Computed values

- Sn₃Pb₄S₇ (Imm2): SCAN (remark: doubtful: the gap is so narrow that the bands may be crossed or inverted) computed lowest direct band-gap energy E_dir 0.062 eV
- GaCuHf₄C₂ (P6̄m2): r2SCAN ρλ product along the least favorable axis 38.2 ×10⁻¹⁶ Ω m²
- AgW₅ (Cmmm), -2% biaxial strain parallel to (001): BEEF-vdW density of states within about 0.2 eV of the Fermi energy 0.781 states/eV per atom, ΔE vs. the undeformed cell 19.66 meV per atom, average in-plane stress (σxx + σyy)/2 (tensile > 0) -9.958 GPa
- Pb₅MgSe₂Te₄ (P3m1): HSEsol computed lowest direct band-gap energy E_dir 1.245 eV
- MgAg2Zn10 (Fmmm): r2SCAN C11 119 GPa, C12 60.0 GPa, C13 65.4 GPa, C22 135 GPa, C23 88.7 GPa, C33 99.5 GPa
- Cu₂HoSi₂ (I4/mmm): r2SCAN Cu-site Vzz -1.33 ×10²¹ V/m², η of the EFG at Cu 0.00, size of the Cu NMR quadrupolar coupling CQ 7.09 MHz, highest ν_NQR(Cu) 3.55 MHz, Si-site Vzz 1.06 ×10²¹ V/m², η of the EFG at Si 0.00
- SrPd2Ag (R-3m): r2SCAN closest Pd–Ag contact distance 2.76 Å, closest Sr–Pd contact distance 3.15 Å, closest Sr–Ag contact distance 3.23 Å
- Ca₂SCl₂ (P3̄m1): r2SCAN E_f -2.6 eV/atom
- HfSc₅ (Amm2): r2SCAN shear modulus 38.1 GPa, elastic modulus (E) 95.3 GPa, Poisson's ratio 0.25, crystallographic density Dx 4.59 g/cm^3, bulk modulus B 63.8 GPa, universal elastic anisotropy (AU) 0.03
- beta-gallium sesquiselenide, Cu atom occupying a Ga lattice site (Cu_Ga): the study of a defect (r2SCAN, against HSE06's band edges, with one trapped carrier's self-interaction removed) E_form (mid-gap Fermi level, growth conditions favoring the defect) 0.28 eV, defect formation energy at mid-gap on the lowest-energy site under the most favorable growth conditions 0.28 eV
- Cu₃AsF₁₂ (Im3̄m): r2SCAN log-log slope of magnetic moment versus volume 0.08, bulk modulus B 90.1 GPa
- alpha′-InAg₃ (Pm3̄m), +2.4% [110] uniaxial strain, lateral dimensions fixed: vdW-DF-cx density of states within about 0.2 eV of the Fermi energy 0.303 states/eV per atom, average band velocity magnitude at EF 12.17 10⁵ m/s, ΔE vs. the undeformed cell 4.512 meV per atom, σ (uniaxial, tension positive) 3.082 GPa
- Cd₂Sn₂STe₂Se (Pm): r2SCAN+rVV10 lowest ω_opt(Γ) (< 0 if imaginary) 26.71 cm⁻¹
- Mo₂WS₅Te (Cm), two-dimensional structure, 2-layer stack: HSE06+D3(BJ) electron effective mass m* 0.43 m_0
- TiCrBiO₆ (P4₂nm): HSE06 max abs(m) in Cr atomic spheres 2.43 μB
- VPd₃ on top of InP(110): r2SCAN interface energy -0.38 J/m2
- Li4Ca3Si2N6 (C2/m), electrons: r2SCAN with spin–orbit coupling largest ratio of power factor to scattering time at 300 K 6.1 ×10¹⁰ W/(m K² s), largest ratio of power factor to scattering time at 600 K 16 ×10¹⁰ W/(m K² s), largest ratio of power factor to scattering time at 900 K 26 ×10¹⁰ W/(m K² s)
- MnIn₂TeO₈ (Cmmm), Pb atom occupying an In lattice site (Pb_In), substituted fraction x = 1/4: optB86b-vdW+U net spin magnetization integrated over the cell 6.926 μB, largest on-site spin moment 3.500 μB
- Mo9NiSi6 (I-42m): r2SCAN E_f -0.4 eV/atom
- ScOBr on ZrNI: r2SCAN+rVV10 with HSE06 band edges (remark: this method failed a lab check: barrier for holes) valence-band edge of ZrNI above that of ScOBr 2.74 eV
- Sc₂P (Pnma): r2SCAN log-log slope of magnetic moment versus volume -1.07, bulk modulus B 98.9 GPa
- CoCu2In2 (P3m1): PBEsol total magnetic moment per atom 0.1 Bohr magnetons per atom
- Au₅Tb₂F₂₁ (P1̄): HSE06 (remark: 4f levels left out) computed smallest valence-to-conduction band separation at the same k-point 4.05 eV, computed energy gap including spin-orbit interaction 3.91 eV, computed smallest direct gap including spin–orbit coupling (SOC) 3.91 eV
- Cu₂NaK₂Cl₆ (C2/m): r2SCAN+U+rVV10 size of the Na NMR quadrupolar coupling CQ 1.28 MHz, highest ν_NQR(Na) 0.712 MHz, Cu-site Vzz -3.63 ×10²¹ V/m², η of the EFG at Cu 0.34, size of the Cu NMR quadrupolar coupling CQ 19.3 MHz, highest ν_NQR(Cu) 9.84 MHz